{"formula": "tetragonal Zr2Rh", "sg": "I4/mmm", "xc": "r2SCAN", "electric field gradient (EFG) V_zz at zirconium nuclei [×10²¹ V/m²]": 3.04, "asymmetry parameter η of the Zr EFG tensor": 0.00, "magnitude of e²qQ/h at the Zr site [MHz]": 12.9, "highest nuclear quadrupole resonance frequency of zirconium [MHz]": 3.88, "electric field gradient (EFG) V_zz at rhodium nuclei [×10²¹ V/m²]": -2.47, "asymmetry parameter η of the Rh EFG tensor": 0.00}
{"formula": "monoclinic WIr3Si4", "sg": "P21/m", "xc": "r2SCAN", "enthalpy of formation [eV atom⁻¹]": -0.58}
{"formula": "rhombohedral Al5P4Sb", "sg": "R3m", "xc": "PBEsol", "enthalpy of formation [eV atom⁻¹]": -0.43}
{"formula": "c-BN(110) with a monoclinic ScTaO4(110) overlayer", "xc": "r²SCAN+rVV10", "work of separation [J m⁻²]": 1.76, "minimum atom–atom distance between film and substrate [Å]": 1.49, "interface dipole potential step ΔV [eV]": -1.69}
{"formula": "Hf0.42Ti0.31Al0.15Zr0.12O1.925 glass", "xc": "r²SCAN+rVV10", "remark": "a learned potential made the glass", "mean Born charge of Al [e]": 3.13, "mean Born charge of Hf [e]": 5.11, "mean Born charge of O [e]": -2.45, "mean Born charge of Ti [e]": 4.81, "mean Born charge of Zr [e]": 5.22}
{"formula": "triclinic SrAg2SiS3Se", "sg": "P1", "xc": "r2SCAN", "lowest Γ-point phonon frequency excluding acoustic modes (imaginary reported as negative) [cm⁻¹]": 48.34, "mean clamped-ion dielectric constant": 5.959, "zero-frequency electronic refractive index (directional average)": 2.441}
{"formula": "IrSi", "sg": "Pnma", "case": "on the lattice of NiSi", "xc": "HSE06", "calculated bandgap energy [eV]": 0.00}
{"formula": "orthorhombic ZrTiGa2", "sg": "Pmmm", "xc": "r2SCAN", "interband imaginary permittivity ε″ at 0.5 eV": 34, "interband imaginary permittivity ε″ at 0.75 eV": 40, "interband imaginary permittivity ε″ at 1 eV": 26, "interband imaginary permittivity ε″ at 1.25 eV": 25, "interband imaginary permittivity ε″ at 1.5 eV": 23, "interband imaginary permittivity ε″ at 2 eV": 19}